DFT results

tetragonal NbO$_6$SnSr$_2$ in P4/mmm; DFT (LDA); volume of the unit cell 128.1 Å³; number of formula units Z 1; volume per atom 12.81 Å³
trigonal Br$_3$Mg$_2$PSn in P-3m1; r2SCAN+rVV10; volume of the unit cell 350.1 Å³; number of formula units Z 2; volume per atom 25.01 Å³
orthorhombic Nb$_3$O$_8$V in Pmmm; SevenNet-l3i5 (machine-learned potential); volume of the unit cell (12 atoms) 144.5 Å³
cubic CaF$_6$Ti in Fm-3m; PET-MAD-S 1.6 (machine-learned potential); volume of the unit cell 559.5 Å³; number of formula units Z 4
tetragonal PdPt$_6$Ti in P4/mmm; PET-OMAD-S (machine-learned potential); volume of the unit cell (8 atoms) 118.3 Å³
tetragonal CuYZn$_5$ in P4/mmm; DFT (r2SCAN); volume of the unit cell 120.3 Å³; number of formula units Z 1
triclinic Ge$_{15}$MnSe$_8$Te$_8$ in P1; DFT (r2SCAN); volume of the unit cell 821.8 Å³; number of formula units Z 1
rhombohedral OsPd$_8$Se$_{15}$ in R3; r2SCAN+rVV10; volume of the unit cell (hexagonal axes) 1426 Å³; number of formula units Z 3; volume per atom 19.81 Å³
HfCo2Si in P4/mmm; DFT-PBEsol; volume of the unit cell 49.86 Å³; number of formula units Z 1
monoclinic GeNi$_4$Si$_3$ in Pm; DFT (LDA); volume of the unit cell 94.87 Å³; number of atoms in the cell 8
NaCaPbInSe4 in C2/c; DFT (r2SCAN); volume of the unit cell (64 atoms) 1668 Å³
NaAlSi in P4/nmm; PBEsol+D3(BJ); volume of the unit cell (Z = 2) 117.4 Å³